Compound & Space group & Method & Energy above hull [meV/atom] & Cohesive energy [eV/atom] & States at Fermi level [per eV per atom] & Unenhanced Sommerfeld coefficient [mJ/(mol K²)] & Density [g/cm³] & Formation energy with spin-orbit coupling [eV/atom] \\
\hline
ordered Hf$_{0.75}$Ti$_{0.25}$As & P3m1 & r2SCAN & 1 & 5.53 & 0.34 & 1.62 & 9.56 & -1.127 \\